DFT results

Sc₃Al₅ (Cmcm) | r2SCAN | absorption of a small sphere in water (400 to 700 nm): 18 μm²/μm³ | absorption of a small sphere in water (700 to 1350 nm): 6.0 μm²/μm³
C21H15FO (C2) | r2SCAN+rVV10 | nearest neighbours (H–O): 0.98 Å | nearest neighbours (C–H): 1.08 Å | nearest neighbours (C–F): 1.36 Å | nearest neighbours (C–C): 1.37 Å
orthorhombic Sb₂S₃ | r2SCAN+rVV10 | energy of formation: -0.39 eV/atom; vs measured: formation enthalpy -141.8 kJ/mol (298 K)
CeP₆N₁₂H₄ (Fmm2) | HSE06 | calculated least direct gap: 0.56 eV
Pt substituting for Ti at the C54-TiSi₂(111)/Si(001) interface, 1.12×10¹⁴ atoms/cm² | r2SCAN (remark: another sort of site lies lower; an idealized interface; this method failed its lab check) | energy relative to the main interface site (in place of Si, in the interior of Si): 2.19 eV | energy relative to the main interface site (in place of Si, in the first atomic layer of Si): -0.32 eV | energy relative to the main interface site (in place of Ti, in the second atomic layer of C54-TiSi2): 0.00 eV | energy relative to the main interface site (in place of Ti, in the third atomic layer of C54-TiSi2): 0.73 eV | energy relative to the main interface site (in place of Ti, in the interior of C54-TiSi2): 1.63 eV
amorphous 80Al₂O₃-12Sc₂O₃-8La₂O₃ (mol%) | r2SCAN+rVV10 (remark: a learned potential made the glass; this method failed its lab check; its conductivities tend to be low) | Allen-Feldman thermal conductivity at 300 K: 1.21 W/(m K) | thermal diffusivity at 300 K: 0.516 mm²/s
CaF₂ (Fm-3m), native Ca interstitial (Caᵢ) | DD-RSH-CAM | transition level above valence band (+2/+1): 11.75 eV | transition level below conduction band (+2/+1): 1.59 eV | transition level above valence band (+1/0): 12.91 eV | transition level below conduction band (+1/0): 0.43 eV
Ba3Pt7Al2 (R-3m) | r2SCAN | resistivity times mean free path along worst axis: 29.8 ×10⁻¹⁶ Ω m²
LiAgCl2 (P-4m2) | r2SCAN shifted to the HSE06 gap | refractive index at 589 nm (across c): 1.74 | refractive index at 589 nm (along c): 1.76
Ba3Ga3TaSi2O14 (P321), at 600 K | r2SCAN | lattice thermal conductivity (a): 1.5 W/(m K) | lattice thermal conductivity (b): 1.5 W/(m K) | lattice thermal conductivity (c): 2.0 W/(m K)
BaMgAs₂ (Fmm2) | r2SCAN+rVV10 | colour CIELAB (L*): 60 | colour CIELAB (a*): 4 | colour CIELAB (b*): -6 | colour CIELAB (C*): 7
Ti₅Al₂CN₂ (R-3m) | r2SCAN | free path beyond which half of the heat is carried at 300 K by the Boltzmann equation in r2SCAN: 44.4 nm | share of the heat-carrying phonons' scattering that is by four-phonon collisions at 300 K by the Boltzmann equation in r2SCAN: 10.0 %
CuCdO₂ (P2₁/m) | DFT (HSE06) | band gap of the HSE06 run from which G0W0 starts: 1.85 eV
ScNb₂Si₂ (P4/mbm) | HSE06 | calculated band gap: 0.00 eV
Rb₂Na₃CuAs₂ (P6₃/mmc) | r2SCAN+rVV10 shifted to the HSE06 gap | calculated onset above band gap: 0.65 eV | onset of direct absorption at 10 per μm: 2.19 eV | efficiency of an ideal solar cell 0.5 μm thick by direct absorption: 17.6 %
rhombohedral Al₂O₃ (0001)/tetragonal TiAl (101) interface | r2SCAN+rVV10 (remark: this method missed its lab check) | electronic permittivity of the film along the normal: 3.09
BaMo₂O₆ (Fm-3m) | r2SCAN+rVV10 | density: 5.91 g/cm³ | energy above competing phases: 88 meV/atom | cohesive energy: 5.97 eV/atom | states at Fermi level: 0.24 per eV per atom
TiSn3O5 (R3) | r2SCAN+rVV10 | energy of formation: -1.94 eV/atom
NbRu₆Al₅ (Immm) | r2SCAN | states at the Fermi level per eV per atom of its element (Nb 4d): 0.26 | states at the Fermi level per eV per atom of its element (Ru 4d): 1.06 | states at the Fermi level per eV per atom of its element (Al 3p): 0.15
Ti/Cd₂SeTe (110) Schottky junction | r2SCAN | interface energy: -0.14 J/m²
TlPd2Se3 (P-3m1) | PBEsol | density: 8.29 g/cm³ | energy above competing phases: -39 meV/atom | states at Fermi level: 0.11 per eV per atom
FeRuIr₄ (Cmc2₁) | r2SCAN | plasma frequency: 4.41 eV | rms Fermi velocity: 3.51 ×10⁵ m/s | resistivity times mean free path: 10.6 ×10⁻¹⁶ Ω m² | lowest plasma frequency: 2.93 eV | highest plasma frequency: 6.29 eV | resistivity times mean free path along best axis: 5.79 ×10⁻¹⁶ Ω m²
YNi₄Si (Cmmm) | r2SCAN | vibrational free energy (50 K): 38 meV/atom | vibrational free energy (100 K): 35 meV/atom | vibrational free energy (200 K): 21 meV/atom | vibrational free energy (298 K): -4 meV/atom | vibrational free energy (600 K): -122 meV/atom | vibrational free energy (1000 K): -337 meV/atom
S₄I₂O₁₅ (P1) | r2SCAN+rVV10 | isochoric specific heat at 298 K: 0.551 J/(g K)
ordered Ag₂HgGeSe₁.₅S₂.₅ (P1), NSP calculation | r2SCAN | volume: 24.3 Å³/atom
NaBiZnCl₆ (P-31c) | r2SCAN+rVV10 | energy above hull: 18 meV/atom | cohesive energy: 2.96 eV/atom | density: 3.73 g/cm³ | formation energy with spin-orbit coupling: -1.435 eV/atom
chalcopyrite AgGaS₂ (I-42d), Te incorporated on the Ag sublattice (TeAg), 25% Te substitution | RS-DDH (remark: doubtful) | calculated widest gap near the Fermi level: 0.790 eV; vs measured: undoped AgGaS2 (I-42d): band gap 2.56 eV
Mg₂Pd₅Sb (Pbam) | r2SCAN | energy of formation: -0.64 eV/atom
CsFeCrCl6 (C2) | r2SCAN+U+rVV10 | energy above hull: 40 meV/atom | density: 2.84 g/cm³
CuAu-ordered Ga₂SbAs | r2SCAN and r2SCAN+rVV10 | electronic permittivity: 14.2 | ionic permittivity: 1.66 | refractive index: 3.77 | birefringence: 0.024 | reflectance below the gap: 0.338 | electronic polarisability: 19.8 Å³ per formula unit
C₆H₁₆Al₂Cl₄N₂ (P-1) | rVV10 | volume: 11.1 Å³/atom
Nd₂Sc₂SnSiO (C2/m) | r2SCAN | volume: 22.1 Å³/atom